First-principles data

MnCs₃Cl₅ (space group I4/mcm)
functional: r²SCAN+rVV10
mass per unit volume: 3.46 g/cm3
decomposition energy (negative if stable): 13 meV per atom
cohesive energy per atom: 3.53 eV per atom
expt.: density 3.35 g/cm³ (Cs3CoCl5 type, directly measured)

Ag₂BaSe₂ (space group I4₁/amd)
functional: r²SCAN+rVV10
mass per unit volume: 5.89 g/cm3
decomposition energy (negative if stable): 60 meV per atom
cohesive energy per atom: 3.78 eV per atom

PdFeTeO₆ (space group P312)
functional: r²SCAN+U
mass per unit volume: 6.27 g/cm3
decomposition energy (negative if stable): 66 meV per atom

TiSiN2O (space group Cc)
functional: PBEsol
min. optical phonon freq. at Γ (imag. as negative): 142.8 1/cm

fcc scandium dihydride
functional: r²SCAN
electron-phonon resistivity at 300 K: 14.9 μΩ-cm

UB (space group C2/m)
functional: PBE
volume: 13.3 A^3/atom

MnGd₂C₂Br (space group Amm2)
functional: r²SCAN+rVV10
mass per unit volume: 7.20 g/cm3
cohesive energy per atom: 5.55 eV per atom
Fermi-level density of states: 0.387 per eV per atom

URb₄O₅ (space group I4/m)
functional: r²SCAN
magnetic moment: 0.00 μB per atom